r2SCAN shifted to the HSE06 gap predicts that CaYAl$_{3}$O$_{7}$ (Cmm2) has a static index of refraction (electronic only) of 1.71, an optical permittivity ε$_{opt}$ of 2.93, a refractive index n (λ = 589 nm) of 1.73, a static electronic birefringence of 0.023, a birefringence at 589 nm of 0.024 and a constringence of 55. r2SCAN shifted to the HSE06 gap predicts that Na6SnO5 (I4mm) has a static index of refraction (electronic only) of 1.68, an optical permittivity ε$_{opt}$ of 2.84, a refractive index n (λ = 589 nm) of 1.72, a static electronic birefringence of 0.019, a birefringence at 589 nm of 0.022 and a constringence of 24. r2SCAN+rVV10 shifted to the HSE06 gap gives Sn4GeSe5 (I4) a static index of refraction (electronic only) of 5.90, an optical permittivity ε$_{opt}$ of 34.8, a refractive index n (λ = 589 nm) of 5.45, a static electronic birefringence of 0.635, a birefringence at 589 nm of 0.565 and a direct-transition absorption onset at α = 1 × 10⁴ cm⁻¹ of 0.54 eV. r2SCAN+rVV10 shifted to the HSE06 gap gives Sr$_{5}$Sb$_{2}$OS (P4/mmm) a static index of refraction (electronic only) of 2.54, an optical permittivity ε$_{opt}$ of 6.47, a refractive index n (λ = 589 nm) of 2.92, a static electronic birefringence of 0.023, a birefringence at 589 nm of 0.025 and a direct-transition absorption onset at α = 1 × 10⁴ cm⁻¹ of 1.63 eV. r2SCAN shifted to the HSE06 gap gives Fr$_{2}$RbScF$_{6}$ (Fm$\bar{3}$m) a static index of refraction (electronic only) of 1.53, an optical permittivity ε$_{opt}$ of 2.34, a refractive index n (λ = 589 nm) of 1.54, a constringence of 81, a direct-transition absorption onset at α = 1 × 10⁴ cm⁻¹ of 8.52 eV and a computed blueshift of the absorption onset from the bandgap of 0.15 eV. r2SCAN+rVV10 shifted to the HSE06 gap predicts that K2PbNpSe4 (P2/m) has a static index of refraction (electronic only) of 2.51, an optical permittivity ε$_{opt}$ of 6.28, a refractive index n (λ = 589 nm) of 2.76, a static electronic birefringence of 0.311, a birefringence at 589 nm of 0.530 and a direct-transition absorption onset at α = 1 × 10⁴ cm⁻¹ of 1.63 eV. r2SCAN+U shifted to the HSE06 gap predicts that Cs$_{4}$CaNi$_{3}$F$_{12}$ (R$\bar{3}$m) has a static index of refraction (electronic only) of 1.55, an optical permittivity ε$_{opt}$ of 2.39, a refractive index n (λ = 589 nm) of 1.56, a static electronic birefringence of 0.007, a birefringence at 589 nm of 0.007 and a constringence of 80. r2SCAN shifted to the HSE06 gap predicts that V$_{9}$Te$_{8}$ (P1) has a static index of refraction (electronic only) of 3.83, an optical permittivity ε$_{opt}$ of 14.7, a refractive index n (λ = 589 nm) of 4.08, a static electronic birefringence of 0.200, a birefringence at 589 nm of 0.377 and a direct-transition absorption onset at α = 1 × 10⁴ cm⁻¹ of 0.88 eV. r2SCAN+rVV10 shifted to the HSE06 gap gives Rb$_{2}$PaAt$_{6}$ (Fm$\bar{3}$m) a static index of refraction (electronic only) of 1.96, an optical permittivity ε$_{opt}$ of 3.82, a refractive index n (λ = 589 nm) of 2.01, a constringence of 23, a direct-transition absorption onset at α = 1 × 10⁴ cm⁻¹ of 4.14 eV and a computed blueshift of the absorption onset from the bandgap of 1.01 eV. r2SCAN shifted to the HSE06 gap gives Gd10S19 (P42/n) a static index of refraction (electronic only) of 2.86, an optical permittivity ε$_{opt}$ of 8.15, a refractive index n (λ = 589 nm) of 3.25, a static electronic birefringence of 0.251, a birefringence at 589 nm of 0.479 and a direct-transition absorption onset at α = 1 × 10⁴ cm⁻¹ of 2.18 eV. r2SCAN shifted to the HSE06 gap predicts that SrAgCdF$_{6}$ (C2) has a static index of refraction (electronic only) of 1.53, an optical permittivity ε$_{opt}$ of 2.34, a refractive index n (λ = 589 nm) of 1.55, a static electronic birefringence of 0.115, a birefringence at 589 nm of 0.135 and a constringence of 28. r2SCAN+rVV10 shifted to the HSE06 gap predicts that TlSr$_{2}$YCl$_{8}$ (P2/m) has a static index of refraction (electronic only) of 1.73, an optical permittivity ε$_{opt}$ of 2.98, a refractive index n (λ = 589 nm) of 1.76, a static electronic birefringence of 0.041, a birefringence at 589 nm of 0.045 and a constringence of 35. r2SCAN+rVV10 shifted to the HSE06 gap gives BaH2Cl4 (Fddd) a static index of refraction (electronic only) of 1.68, an optical permittivity ε$_{opt}$ of 2.83, a refractive index n (λ = 589 nm) of 1.71, a static electronic birefringence of 0.141, a birefringence at 589 nm of 0.151 and a constringence of 44. r2SCAN+rVV10 shifted to the HSE06 gap gives C$_{12}$H$_{34}$Cl$_{6}$O$_{14}$Tb$_{2}$ (P$\bar{1}$) a static index of refraction (electronic only) of 1.64, an optical permittivity ε$_{opt}$ of 2.68, a refractive index n (λ = 589 nm) of 1.65, a static electronic birefringence of 0.046, a birefringence at 589 nm of 0.047 and a constringence of 61. r2SCAN shifted to the HSE06 gap gives PbP$_{7}$ (P2$_{1}$/c) a static index of refraction (electronic only) of 3.41, an optical permittivity ε$_{opt}$ of 11.6, a refractive index n (λ = 589 nm) of 4.27, a static electronic birefringence of 0.158, a birefringence at 589 nm of 0.542 and a direct-transition absorption onset at α = 1 × 10⁴ cm⁻¹ of 1.81 eV. r2SCAN+rVV10 shifted to the HSE06 gap predicts that C$_{2}$H$_{14}$N$_{2}$O$_{16}$P$_{4}$Sc$_{2}$ (P2/c) has a static index of refraction (electronic only) of 1.62, an optical permittivity ε$_{opt}$ of 2.62, a refractive index n (λ = 589 nm) of 1.63, a static electronic birefringence of 0.044, a birefringence at 589 nm of 0.045 and a constringence of 70.